Simulation summary

Within DFT (r2SCAN), YNi2 in P6/mmm is found to have a unit cell volume of 51.18 Å³ and a number of formula units Z of 1.

YInSc2Te2 in P4mm was studied in hybrid DFT (HSE06), where its cell volume V equals 158.9 Å³ and its number of formula units Z equals 1.

Within DFT (r2SCAN), Sn5SbTe4 in I4/mmm is found to have a conventional cell volume (Z = 2) of 630.4 Å³.

Sr2ZrTiO6 in I4/m was studied in DFT-PBE, where its unit cell volume equals 263.4 Å³, its number of atoms in the cell equals 20 and its volume per atom equals 13.17 Å³.